crystal; space group; case; method; remark; result; observed
BaCr2P4O14; P-1; (01-1) slab, terminated by O (out of CrO), with Cr (out of CrO) and O beneath, from the bulk band edges; HSE06; -; surface ionization energy 7.66 eV; -
η-Sn4Au; Ccce; -; r2SCAN; -; "plasma energy (a) 5.7 eV; plasma energy (b) 5.4 eV; plasma energy (c) 5.4 eV"; -
AlAcCaS4; P2_1/m; -; r2SCAN; -; volume 24.4 Å³ per atom; -
GaAs0.5Sb0.5/AlAs0.5Sb0.5 on InP(001); -; -; HSE06 + spin-orbit coupling; -; "electron barrier from the first layer into the second 0.379 eV; hole barrier from the first layer into the second 0.446 eV; calculated first layer's gap 0.741 eV; calculated second layer's gap 1.57 eV"; -
NbScSi2O8; I-4m2; holes in the valence band; HSE06 + spin-orbit coupling; -; "highest power factor over relaxation time (300 K) 9.1 ×10¹⁰ W/(m K² s); highest power factor over relaxation time (600 K) 31 ×10¹⁰ W/(m K² s); highest power factor over relaxation time (900 K) 51 ×10¹⁰ W/(m K² s)"; -
Zn2HgSe3; Cc; substitutional Tm on the Hg site (Tm_Hg), in the growth that favours it most; r²SCAN+rVV10 with HSE06 band edges; -; "formation energy with Fermi level at valence band top (charge +1) 0.42 eV; formation energy with Fermi level at valence band top (charge 0) 1.85 eV"; -
MoAlZrN3; I4mm; (110) slab, 4.3 Å film; PBEsol; -; work function 3.17 eV; -
ScNb5Mo6; Immm; -; r2SCAN; -; calculated band gap 0.00 eV; -
Cr2TiO4; I41/amd; -; r²SCAN+U; -; "energy above hull 113 meV/atom; density 4.16 g/cm³"; -
scheelite-type yttrium orthovanadate; -; interstitial O (O_i), in the growth that favours it most; r²SCAN with HSE06 band edges; -; "formation energy with Fermi level at valence band top (charge +2) 1.21 eV; formation energy with Fermi level at valence band top (charge +1) 1.82 eV; formation energy with Fermi level at valence band top (charge 0) 2.94 eV; formation energy with Fermi level at valence band top (charge -1) 5.91 eV; formation energy with Fermi level at valence band top (charge -2) 8.48 eV"; -
NbFeNi4; F-43m; -; r²SCAN + spin-orbit coupling; -; "orbital moments (spins along a, Nb) -0.010 μB; orbital moments (spins along a, Fe) 0.056 μB; orbital moments (spins along a, Ni) 0.019 μB"; -
MgZn2O3; Cc; -; r2SCAN; -; "mean phonon frequency (Mg) 360 cm-1; mean phonon frequency (Zn) 185 cm-1; mean phonon frequency (O) 453 cm-1"; -
ZnPt2TiCa; I-4m2; -; r2SCAN; -; resistivity times mean free path along worst axis 18.6 ×10⁻¹⁶ Ω m²; -
Rh2HfLa; P4/mmm; -; r2SCAN; -; "states at Fermi level with spin-orbit coupling 0.82 per eV per atom; cohesive energy with spin-orbit coupling 5.89 eV/atom"; -
Ag2CaSiSe4; I222; substitutional Al on the Si site (Al_Si); r²SCAN+rVV10 with HSE06 band edges; Its formation energy is below zero at every Fermi level, so either the crystal takes up this defect in bulk, or a competing phase that would limit it isn't listed; "transition level above valence band (0/-1) 0.02 eV; transition level below conduction band (0/-1) 0.78 eV"; -
CrScF6; Fm-3m; -; r²SCAN+U shifted to the HSE06 gap; -; "onset of direct absorption at 10 per μm 6.78 eV; direct absorption at 589 nm 0.00 per μm; efficiency of an ideal solar cell 0.5 μm thick by direct absorption 0.0 %"; -
Pa3Li4Se8; R-3m; -; r²SCAN+rVV10 shifted to the HSE06 gap; -; "calculated onset above band gap 0.04 eV; onset of direct absorption at 10 per μm 4.18 eV; direct absorption at 589 nm 1.0 per μm; efficiency of an ideal solar cell 0.5 μm thick by direct absorption 18.5 %"; -
Cm(SO4)(OH); P2_1/c; -; r2SCAN; -; energy of formation -2.20 eV per atom; -
scandium(III) telluride; Fddd; -; r²SCAN + spin-orbit coupling; The undoped crystal's own electrons and holes change the coefficient by 10 μV/K or more up to 10¹⁹ per cm³ at 300 K, up to 10²⁰ at 600 K and up to 10²⁰ at 900 K, and the second set's often at heavier doping and lower temperature too. Those values, of which some even have their sign reversed, hang on the overlap, and on giving electrons and holes the same relaxation time. r2SCAN can close a real gap. HSE06 gives these bands a gap of 0.26 eV; "undoped conductivity over relaxation time (c, 300 K) 2.7 ×10¹⁸ per Ω m s; undoped conductivity over relaxation time (c, 600 K) 5.8 ×10¹⁸ per Ω m s; undoped conductivity over relaxation time (c, 900 K) 9.5 ×10¹⁸ per Ω m s"; -
α-FeP4; P21/c; -; HSE06; -; calculated least direct gap 2.14 eV; band gap 0.32 eV (monoclinic, 300 K, thermal gap, twice the resistivity activation energy, resistivity vs temperature)
dolomite-type MgSnB2O6; -; substitutional F on the O site (F_O); r²SCAN with HSE06 band edges; -; "zero phonon line (hole capture at charge 0) 4.61 eV; relaxation energy (hole capture at charge 0) 1.57 eV; mean phonon energy (hole capture at charge 0) 73 meV; lower bound on the Huang Rhys factor (hole capture at charge 0) 21.5; classical barrier to nonradiative capture (hole capture at charge 0) 1.46 eV; emission peak if radiative (hole capture at charge 0) 3.03 eV"; -
Pd3NaSi2; Imm2; -; r2SCAN; -; "density 6.75 g/cm³; energy above competing phases -69 meV/atom; cohesive energy 4.42 eV/atom; states at Fermi level 0.20 per eV per atom"; density 6.68 g/cm³ (orthorhombic, directly measured, not X-ray density)
CaFe4Al8; I4/mmm; -; r2SCAN; -; states at the Fermi level 0.45 per eV per atom; -
Dy3La2Ge4; P2_1/c; -; r2SCAN; -; resistivity at 300 K 264.4 μΩ cm; -